DFT results

| crystal | symmetry | theory | result |
|---|---|---|---|
| TlHgUBr6 | P-31c, #163 | r2SCAN+U | dNN(U–Br) 2.71 Å; dNN(Tl–Br) 3.34 Å; dNN(Hg–Br) 3.52 Å |
| ZrGaAl6 | Cmmm, #65 | r²SCAN | nearest-neighbour spacing d(Al–Al) 2.58 Å; dNN(Ga–Al) 2.74 Å; dNN(Zr–Al) 2.79 Å |
| Y5FeAu2 | Pbam, #55 | r²SCAN | dNN(Y–Fe) 2.60 Å; dNN(Y–Au) 2.92 Å |
| CrVMoO6 | P42nm | r2SCAN+U | dNN(V–O) 1.89 Å; dNN(Mo–O) 1.92 Å; dNN(Cr–O) 1.95 Å |